Mg$_{4}$Ir$_{3}$Zn (I4/mmm) | DFT-r2SCAN | Ir 5d orbital occupancy per atom: 8.7 | occupied Ir 5d band center relative to the Fermi level: -2.08 eV | Zn 3d orbital occupancy per atom: 10 | occupied Zn 3d band center relative to the Fermi level: -7.52 eV
non-crystalline Si$_{12}$Se$_{88}$ | DFT-r2SCAN (remark: a learned potential made the glass) | static dielectric constant: 6.95
Mg$_{2}$MnNpO$_{8}$ (Cmmm) | DFT-r2SCAN | conduction-band effective mass: 4.50 m_e
V$_{2}$Se$_{3}$(20$\bar{1}$) surface (C2/m), Se termination above Se and Se, from the bulk band edges | r2SCAN+rVV10 | surface EA: 5.15 eV
CrVSe4 (P2/m) | r2SCAN+rVV10 | chromium site moment: 2.68 μB | vanadium site moment: 1.10 μB
PbMgCdO$_{4}$ (Imma) | DFT-r2SCAN | m$_{e}$* (DOS): 0.23 m_e | CB effective density of states at 300 K: 2.8e+18 cm⁻³ | CB1–CB2 separation: 2.31 eV | m$_{h}$*: 4.5 m_e | m*$_{DOS}$,h: 10 m_e | 300 K effective density of valence-band states N$_{V}$: 8.1e+20 cm⁻³
TiV$_{2}$W (Immm) | vdW-DF3-opt2 | density of states N(E) averaged over approximately E$_{F}$ ± 0.2 eV: 1.378 states/eV per atom | avg. Fermi velocity v$_{F}$: 3.091 10⁵ m/s
hexagonal ZnIn2S4 (P-3m1), at 300 K | r2SCAN+rVV10 | wavenumber below which modes carry 50% of the heat in a polycrystal with 100 nm grains: 58 cm⁻¹ | wavenumber below which modes carry 90% of the heat in a polycrystal with 100 nm grains: 94 cm⁻¹
BaNiF$_{5}$ (Immm) | r2SCAN+U | effective hole mass parallel to a: 0.72 m_e | hole mass along the b-axis: 25 m_e
Cd$_{2}$ZnTe$_{2}$Se (Cmc2$_{1}$), Te-on-Se antisite defect (Te$_\text{Se}$), growth conditions giving the lowest defect formation energy | r2SCAN+rVV10 with HSE06 band edges | energy of formation for net charge 0 with the electron chemical potential at the VBM: -0.07 eV
ZrSn$_{2}$O$_{6}$ (P$\bar{3}$1m) | DFT-r2SCAN | u$_{rms}$,∥c(Zr, 298 K): 0.055 Å | rms displacement of Zr perpendicular to c at 298 K: 0.059 Å | u$_{rms}$,∥c(Sn, 298 K): 0.066 Å | rms displacement of Sn perpendicular to c at 298 K: 0.052 Å | u$_{rms}$,∥c(O, 298 K): 0.073 Å | rms displacement of O perpendicular to c at 298 K: 0.070 Å
BiMgO$_{2}$F (P4mm) | DFT-r2SCAN | energy above hull (E$_{hull}$): 2 meV atom⁻¹ | E$_{coh}$: 4.50 eV/atom | D$_{calc}$: 6.64 g/cm3 | formation energy per atom including spin-orbit coupling: -2.298 eV/atom
C$_{15}$H$_{9}$BrN$_{2}$O$_{3}$S (P$\bar{1}$) | r2SCAN+rVV10 | conduction-band effective mass: 5.20 m_e
Co$_{3}$Ir (Pmmn) | DFT-r2SCAN | DOS(E$_{F}$) (with SOC): 0.80 per eV per atom | cohesive energy including spin-orbit coupling: 5.05 eV/atom
WMoSe2S2 (P-3m1) | r2SCAN+rVV10 and r2SCAN | mean energy of the longitudinal polar phonons: 38 meV
rhombohedral RbNa2TmF6 (R3, #146), O-on-F substitution (OF), 9b site (0.01, 0.34, 0.13) | DFT-HSE06 (remark: 4f levels left out) | (2+/+) CTL above the VBM: 0.93 eV | (2+/+) CTL below the CBM: 7.60 eV | (+/0) CTL above the VBM: 1.81 eV | (+/0) CTL below the CBM: 6.71 eV | (0/-) CTL above the VBM: 4.89 eV | (0/-) CTL below the CBM: 3.63 eV